* ordered Ga0.5Al0.5Bi [P3m1]: r2SCAN meta-GGA unit cell volume 128.7 Å³, number of atoms in the cell 4
* YCI [C2/m]: r2SCAN+rVV10 conventional cell volume (12 atoms) 294.5 Å³, volume per atom 24.54 Å³
* SiS2 [C2/c]: PET-OMat-S+D3(BJ) (machine-learned potential) unit-cell volume (12 atoms) 285.4 Å³, volume per atom 23.79 Å³
* cesium bismuth antimonide (Cs2BiSb2) [Fmmm]: r2SCANh unit cell volume (Z = 8) 2020 Å³
* ordered Si0.5Sn0.5 [P-3m1]: GGA-PBEsol volume of the conventional unit cell (4 atoms) 105.8 Å³
* intermetallic CuZn7 [R-3m]: GGA-PBEsol cell volume V (hexagonal axes) 326.5 Å³, number of atoms in the cell 24
* ScTi4C4N [I4/mmm]: r2SCAN meta-GGA volume of the conventional unit cell (20 atoms) 207.8 Å³, volume per atom 10.39 Å³
* potassium palladium phosphide (K2PdP2) [Cmcm]: GGA-PBE volume of the conventional unit cell 544.0 Å³, number of formula units Z 4, volume per atom 27.20 Å³
* bismuth iron oxide (Bi2Fe2O7) [Ima2]: r2SCAN meta-GGA conventional cell volume (44 atoms) 541.6 Å³
* Tl6SePo2 [C2/m]: PET-MAD-S 1.6 (machine-learned potential) conventional cell volume 705.2 Å³, number of atoms in the cell 18
* tetragonal YOCl: GGA-PBEsol cell volume 98.19 Å³, number of formula units Z 2
* Pt4GaSn [P4/mmm]: MS-PBEl volume of the conventional unit cell (Z = 1) 106.2 Å³, volume per atom 17.70 Å³